With r2SCAN+rVV10, we obtain for Fr2Li2P2S6 (C2/m) a nearest neighbours (P–S) of 2.03 Å, a nearest neighbours (Li–S) of 2.44 Å and a nearest neighbours (Fr–S) of 3.60 Å. Calculations on monoclinic Rb$_2$H$_2$Te (C2/c) with r2SCAN+rVV10 yield a nearest neighbours (H–H) of 0.75 Å, a nearest neighbours (Rb–H) of 3.44 Å and a nearest neighbours (Rb–Te) of 3.64 Å. Calculations on tetragonal ZnPt$_4$Sr$_2$Si$_3$ (P$\bar{4}$m2) with r²SCAN yield a nearest neighbours (Pt–Si) of 2.42 Å, a nearest neighbours (Pt–Zn) of 2.53 Å and a nearest neighbours (Sr–Zn) of 3.26 Å. With r²SCAN, we obtain for CaTa6C3S6 (C2/m) a nearest neighbours (Ta–C) of 2.23 Å, a nearest neighbours (Ta–S) of 2.51 Å and a nearest neighbours (Ca–S) of 2.79 Å. Calculations on cubic Na$_3$PoF (Pm$\bar{3}$m) with r²SCAN yield a nearest neighbours (Na–F) of 2.37 Å and a nearest neighbours (Na–Po) of 3.36 Å. Calculations on monoclinic Y$_2$LaRb$_3$Te$_6$ (C2/m) with r2SCAN+rVV10 yield a nearest neighbours (Y–Te) of 3.11 Å, a nearest neighbours (La–Te) of 3.22 Å and a nearest neighbours (Rb–Te) of 3.57 Å. With r2SCAN+rVV10, we obtain for C12H22N6O10 (P-1) a nearest neighbours (H–O) of 0.98 Å, a nearest neighbours (H–N) of 1.02 Å, a nearest neighbours (C–H) of 1.08 Å, a nearest neighbours (C–N) of 1.33 Å and a nearest neighbours (C–O) of 1.44 Å. With r²SCAN, we obtain for UPdCu4 (F-43m) a nearest neighbours (Cu–Cu) of 2.47 Å, a nearest neighbours (Pd–Cu) of 2.92 Å and a nearest neighbours (U–Cu) of 2.92 Å.